First-principles data

[r²SCAN with HSE06's shift] amorphous hafnium lanthanum oxynitride (La/(Hf+La) = 0.5, N/(N+O) = 0.23) (remark: a learned potential made the glass): theoretical optical gap E_opt from Tauc extrapolation = 3.68 eV, n (λ = 633 nm) = 2.213
[r²SCAN+U] FeLaBaO4 in I4mm: electron DOS mass m_de = 7.8 m_e, effective DOS N_c (T = 300 K) = 5.5e+20 cm⁻³, energy of the next same-spin conduction band above the lowest conduction band = 0.02 eV, effective mass of a hole (m*_h) = 0.87 m_e, valence band DOS mass = 2.9 m_e, 300 K effective density of valence-band states N_V = 1.3e+20 cm⁻³